DFT results

Q: What does DFT-LDA give for LuYO3 (P21/m)?
A: The unit cell volume (Z = 2) is 153.5 Å³ and the volume per atom is 15.35 Å³.

Task: estimate the r²SCAN0 result for Pb5(PO4)3Cl (P63/m).
Answer: cell volume V (Z = 2) 632.9 Å³ and volume per atom 15.07 Å³

Task: estimate the vdW-DF3-opt2 result for ZnSe (zinc(II) selenide) (P4<sub>2</sub>/mnm, no. 136).
Answer: unit-cell volume (8 atoms) 191.9 Å³ and volume per atom 23.99 Å³

Q: What does r2SCAN meta-GGA give for B<sub>3</sub>NbTi (Cmcm, no. 63)?
A: The cell volume V is 194.0 Å³, the number of formula units Z is 4 and the volume per atom is 9.700 Å³.

Q: What does r²SCAN+rVV10 give for Ag8In (I4/mmm)?
A: The cell volume V is 313.0 Å³, the number of atoms in the cell is 18 and the volume per atom is 17.39 Å³.

Q: What does DFT (PBEsol) give for marcasite-type ruthenium diphosphide?
A: The volume of the unit cell is 85.69 Å³, the number of formula units Z is 2 and the volume per atom is 14.28 Å³.

Task: estimate the SevenNet-0 (machine-learned potential) result for Co<sub>2</sub>ScZr (Fm-3m, no. 225).
Answer: unit cell volume (16 atoms) 254.2 Å³

Task: estimate the r²SCAN+D3(BJ) result for GeN<sub>2</sub>Sr (I-42d, no. 122).
Answer: unit cell volume (16 atoms) 226.2 Å³

Task: estimate the r2SCAN meta-GGA result for Co<sub>4</sub>NbSc (F-43m, no. 216).
Answer: volume of the unit cell (24 atoms) 303.3 Å³

Task: estimate the PET-OMAD-S (machine-learned potential) result for 24R-silicon carbide (R3m, no. 160).
Answer: volume of the unit cell (hexagonal axes) 496.8 Å³ and number of formula units Z 24

Q: What does SOGGA give for Au<sub>2</sub>Cu<sub>3</sub> (C2/m, no. 12)?
A: The conventional cell volume (10 atoms) is 135.8 Å³.

Q: What does DFT-LDA give for AgCsKSb (Ama2, no. 40)?
A: The unit-cell volume (Z = 4) is 567.3 Å³.

Task: estimate the r2SCAN meta-GGA result for GaPd<sub>4</sub>Pt<sub>4</sub> (I4/mmm, no. 139).
Answer: volume of the unit cell (18 atoms) 269.3 Å³ and volume per atom 14.96 Å³

Q: What does optB88-vdW give for RhCu (Pm-3m)?
A: The unit cell volume (2 atoms) is 26.51 Å³.

Task: estimate the PET-MAD-S 1.6 (machine-learned potential) result for AlGa<sub>3</sub>In<sub>2</sub>P<sub>6</sub> (Cm, no. 8).
Answer: unit cell volume 529.2 Å³ and number of formula units Z 2

Task: estimate the optB88-vdW result for LiLu<sub>4</sub>S<sub>8</sub>Sc (F-43m, no. 216).
Answer: volume of the conventional unit cell (56 atoms) 1329 Å³ and volume per atom 23.74 Å³